Computed values

revPBE predicts that Sb2O5 [C2/c, No. 15] has a cell volume of 346.9 Å³ and a number of formula units Z of 4. PET-MAD-S 1.6 (machine-learned potential) predicts that CdZn5S4Se2 [P3m1, No. 156] has a unit cell volume of 258.3 Å³ and a number of atoms in the cell of 12. r2SCAN+U predicts that K3FeO4 [Pnma, No. 62] has a cell volume of 554.9 Å³, a number of atoms in the cell of 32 and a volume per atom of 17.34 Å³. DFT-HSE06 gives Cu5SnSb [P4/mmm, No. 123] (remark: doubtful: it relaxed to a cell whose proportions differ from the given one's by over 8%) a volume of the conventional unit cell of 113.2 Å³ and a number of atoms in the cell of 7. BEEF-vdW predicts that Sc6Ni2PdZn3 [Cmmm, No. 65] has a cell volume V (24 atoms) of 429.6 Å³. DFT-r2SCAN predicts that Nd7ThB48 [P4/mmm, No. 123] has a volume of the unit cell (56 atoms) of 562.2 Å³. DFT-r2SCAN gives Au3GaSn [P21/m] a volume of the conventional unit cell of 202.6 Å³ and a number of formula units Z of 2. DFT-HSE06 predicts that Mo3Si4C7 [R3m] has a unit-cell volume (hexagonal axes) of 472.0 Å³ and a number of atoms in the cell of 42.